Cr3Li8Si6F6 (space group I4/mmm) by DFT (r2SCAN) (remark: the magnetic order is undecided) → largest atomic moment 0.94 μB, magnetisation 0.10 T, size of the spin polarisation at Fermi level 93 %, lead of parallel spins over the best other order 0.0 meV per magnetic atom
LiScMg6Ti2C (space group P3m1) by DFT (r2SCAN) (remark: the magnetic order is undecided) → largest atomic moment 0.09 μB, magnetisation 0.01 T, size of the spin polarisation at Fermi level 3 %
SrFeSi2O6 (space group I4/m) by r2SCAN+U → largest atomic moment 3.37 μB, magnetisation 0.00 T, lead of parallel spins over the best other order -4 meV per magnetic atom
MnNa4O4 (space group P-1) by r2SCAN+U (remark: the magnetic order is undecided) → largest atomic moment 2.38 μB, magnetisation 0.29 T, lead of parallel spins over the best other order 0.0 meV per magnetic atom
NbPdO4 (space group P21/c) by DFT (r2SCAN) → largest atomic moment 0.57 μB, magnetisation 0.00 T
TiVNi4Zn2Sb4 (space group P-42m) by DFT (r2SCAN) → largest atomic moment 1.78 μB, magnetisation 0.00 T, size of the spin polarisation at Fermi level 0.00 %, lead of parallel spins over the best other order -32 meV per magnetic atom
V2SiO6 (space group C2/m) by r2SCAN+U (remark: the magnetic order is undecided) → largest atomic moment 0.74 μB, magnetisation 0.22 T, lead of parallel spins over the best other order 0.0 meV per magnetic atom
Ir2GaLaBa3O12 (space group R3m) by DFT (r2SCAN) (remark: the magnetic order is undecided) → largest atomic moment 0.97 μB, magnetisation 0.00 T